Calculated properties

Crystal  Symmetry  Method  Result
KLaZr2O6  I-42m  MACE-MPA-0 (machine-learned potential)  volume of the unit cell (Z = 2) 285.2 Å³; volume per atom 14.26 Å³
Au8Sb  I4/mmm  DFT-PBEsol  volume of the unit cell (18 atoms) 320.5 Å³; volume per atom 17.80 Å³
LiBGeSe4  I-4  PET-OMat-S+D3(BJ) (machine-learned potential)  volume of the unit cell (Z = 2) 307.1 Å³
NaLiMnO3  C2/m  DFT-r2SCAN  volume of the unit cell 222.2 Å³; number of atoms in the cell 24
C30H35N3O4  P1  r2SCAN+rVV10  volume of the unit cell 607.7 Å³; number of formula units Z 1
Ca4Ru4BC3  I4mm  DFT-PBEsol  volume of the unit cell (Z = 2) 450.2 Å³
PbGe3  P3m1  DFT-PBE  volume of the unit cell 229.7 Å³; number of atoms in the cell 8
Ac3Ga2CrO9  P-3m1  r2SCAN+U  volume of the unit cell (Z = 1) 183.9 Å³
GeBiSbSe4  I-4m2  PET-OMAD-S (machine-learned potential)  volume of the unit cell (Z = 2) 366.1 Å³; volume per atom 26.15 Å³
MnTi2O4  I4_1/a  r2SCAN+U  volume of the unit cell 325.9 Å³; number of formula units Z 4
Sn2TiS6  C2/m  DFT (LDA)  volume of the unit cell 363.7 Å³; number of atoms in the cell 18
HoIr2  Fd-3m  revPBE  volume of the unit cell 437.0 Å³; number of atoms in the cell 24; volume per atom 18.21 Å³
Zr3InN  Pm-3m  MACE-MPA-0 (machine-learned potential)  volume of the unit cell (Z = 1) 91.84 Å³; volume per atom 18.37 Å³
Ta2NbSi6  C222  DFT-r2SCAN  volume of the unit cell 260.4 Å³; number of formula units Z 2
FeCoTe4  P2/m  rVV10  volume of the unit cell (6 atoms) 144.9 Å³
La2Cu2Al5Ga  Amm2  DFT-PBEsol  volume of the unit cell (20 atoms) 380.6 Å³; volume per atom 19.03 Å³
Sn2Ge5Si  P3m1  DFT-r2SCAN  volume of the unit cell (8 atoms) 203.1 Å³; volume per atom 25.38 Å³
LiPm2OsO6  P2_1/c  DFT-r2SCAN  volume of the unit cell (20 atoms) 239.6 Å³
Sc3Sb2Se  P-3m1  DFT-r2SCAN  volume of the unit cell 142.3 Å³; number of atoms in the cell 6
TaV6  I4/mmm  DFT-r2SCAN  volume of the unit cell (Z = 2) 195.8 Å³
PbSn9  C2  PET-OMat-S (machine-learned potential)  volume of the unit cell 579.8 Å³; number of atoms in the cell 20; volume per atom 28.99 Å³
SnWO5  Pmn2_1  DFT-PBE  volume of the unit cell 203.0 Å³; number of formula units Z 2; volume per atom 14.50 Å³
Y2O2(CN2)  P-3m1  r2SCAN+D4  volume of the unit cell (Z = 1) 96.74 Å³
Ga4AlP4As  Imm2  GFN1-xTB (tight binding)  volume of the unit cell 448.6 Å³; number of atoms in the cell 20